Calculated properties

hexagonal niobium mercury aluminum carbide (Nb4HgAlC2) in P-6m2 by MN15-L -> R(589 nm) 45.79 %, index of refraction n for 589 nm light 3.424, optical constant k at λ = 589 nm 2.386, index of refraction n for 193 nm light 1.986, optical constant k at λ = 193 nm 2.301
tetragonal Pt-Ni-Cu compound Pt4NiCu5 in P4/mmm, under biaxial strain of +1% in the (001) plane by DFT-r2SCAN -> R(589 nm) 63.17 %, index of refraction n for 589 nm light 2.195, optical constant k at λ = 589 nm 3.692, index of refraction n for 193 nm light 1.330, optical constant k at λ = 193 nm 1.626
HgCu2SbSe2S2 in Cm, 2 + 2 superlattice by DFT-r2SCAN -> R(589 nm) 35.17 %, index of refraction n for 589 nm light 3.269, optical constant k at λ = 589 nm 1.395, index of refraction n for 193 nm light 1.898, optical constant k at λ = 193 nm 1.782
tetragonal barium zinc oxide (BaZnO2) in P4/nmm by HSE06+BSE -> R(589 nm) 13.51 %, index of refraction n for 589 nm light 2.162